| Crystal | Symmetry | Method | Result |
|---|---|---|---|
| Ba4CaTe5 | R-3m | PET-OMat-S (machine-learned potential) | volume of the conventional unit cell (hexagonal axes) 1261 Å³; number of atoms in the cell 30; volume per atom 42.03 Å³ |
| AgAuSn | No. 216 | SevenNet-l3i5 (machine-learned potential) | volume of the conventional unit cell (Z = 4) 277.6 Å³ |
| Al<sub>2</sub>SbBi | No. 115 | SevenNet-l3i5 (machine-learned potential) | volume of the conventional unit cell 128.3 Å³; number of atoms in the cell 4 |
| Ag<sub>2</sub>HgSiSe<sub>3</sub>S | No. 31 | hybrid DFT (HSE06) | volume of the conventional unit cell 402.9 Å³; number of formula units Z 2; volume per atom 25.18 Å³ |
| MoS<sub>4</sub> | No. 66 | r2SCAN+rVV10 | volume of the conventional unit cell 413.2 Å³; number of formula units Z 4; volume per atom 20.66 Å³ |
| Bi<sub>2</sub>Au<sub>2</sub>Sn | No. 156 | DFT (r2SCAN) | volume of the conventional unit cell (5 atoms) 133.1 Å³ |
| KAu<sub>3</sub>GeS<sub>4</sub> | No. 61 | DFT (r2SCAN) | volume of the conventional unit cell 1857 Å³; number of formula units Z 8 |
| W<sub>2</sub>S<sub>3</sub>Se | No. 10 | r2SCAN+D3(BJ) | volume of the conventional unit cell 223.4 Å³; number of formula units Z 2 |